Calculated properties

r2SCAN predicts that orthorhombic Ca4N2S (Cmcm) has a magnitude of C_Q(S) of 4.97 MHz and a S NQR frequency ν_NQR (highest line) of 2.64 MHz.

r2SCAN+rVV10 gives triclinic C9H11BBrF4FeO2Sb (P-1) a magnitude of C_Q(Br) of 351 MHz and a Br NQR frequency ν_NQR (highest line) of 176 MHz.

r2SCAN+rVV10 gives triclinic C16H22Cl2N2O6PdS2 (P-1) a magnitude of C_Q(S) of 34.9 MHz, a S NQR frequency ν_NQR (highest line) of 17.9 MHz, a zz component of the Cl electric-field-gradient tensor in its principal axis system of 18.7 ×10²¹ V/m², an electric field gradient asymmetry η at the chlorine nucleus of 0.12, a magnitude of C_Q(Cl) of 37.0 MHz and a Cl NQR frequency ν_NQR (highest line) of 18.5 MHz.

r2SCAN predicts that trigonal AgPdTeO6 (P-31c) has a magnitude of C_Q(O) of 9.13 MHz and an O NQR frequency ν_NQR (highest line) of 2.72 MHz.